Computed values

La4SnGe (space group No. 11), 119Sn Mössbauer parameters by DFT-r2SCAN → isomeric shift of Sn referred to CaSnO3 or SnO2 1.84 mm/s, Mössbauer quadrupole splitting of tin -0.51 mm/s, EFG tensor eigenvalue Vzz for Sn 6.10 ×10²¹ V/m²
Ba2Pt6SnSb (space group No. 12), 119Sn Mössbauer parameters by DFT-r2SCAN → isomeric shift of Sn referred to CaSnO3 or SnO2 1.48 mm/s, Mössbauer quadrupole splitting of tin 1.23 mm/s, EFG tensor eigenvalue Vzz for Sn -14.8 ×10²¹ V/m², η of the EFG at Sn 0.22
SnNbSe2 (space group No. 187), 119Sn Mössbauer parameters by DFT-r2SCAN → isomeric shift of Sn referred to CaSnO3 or SnO2 3.12 mm/s, Mössbauer quadrupole splitting of tin -1.11 mm/s, EFG tensor eigenvalue Vzz for Sn 13.3 ×10²¹ V/m², η of the EFG at Sn 0.00
Pd9Ag2Sn (space group No. 123), 119Sn Mössbauer parameters by DFT-r2SCAN → isomeric shift of Sn referred to CaSnO3 or SnO2 1.51 mm/s, Mössbauer quadrupole splitting of tin 0.28 mm/s, EFG tensor eigenvalue Vzz for Sn -3.35 ×10²¹ V/m², η of the EFG at Sn 0.00
C8H24FeN2Se10Sn4 (space group No. 82), 119Sn Mössbauer parameters by r2SCAN+rVV10 → isomeric shift of Sn referred to CaSnO3 or SnO2 1.62 mm/s, Mössbauer quadrupole splitting of tin 0.59 mm/s, EFG tensor eigenvalue Vzz for Sn -6.96 ×10²¹ V/m², η of the EFG at Sn 0.29
La5Mg2Sn (space group No. 139), 119Sn Mössbauer parameters by DFT-r2SCAN → isomeric shift of Sn referred to CaSnO3 or SnO2 1.89 mm/s, Mössbauer quadrupole splitting of tin 0.36 mm/s, EFG tensor eigenvalue Vzz for Sn -4.37 ×10²¹ V/m², η of the EFG at Sn 0.00
BaSr2Al2Sn2 (space group Immm), 119Sn Mössbauer spectrum by DFT-r2SCAN → isomeric shift of Sn referred to CaSnO3 or SnO2 1.83 mm/s, Mössbauer quadrupole splitting of tin -0.47 mm/s, EFG tensor eigenvalue Vzz for Sn 5.24 ×10²¹ V/m², η of the EFG at Sn 0.73